Simulation summary

We ran r2SCAN on AgLa2Mg4Rh (Amm2, no. 38) and found that its Vzz(Rh) is 15.7 ×10²¹ V/m², its Rh-site field-gradient asymmetry parameter is 0.41, its Vzz(Ag) is 11.7 ×10²¹ V/m² and its Ag-site field-gradient asymmetry parameter is 0.27.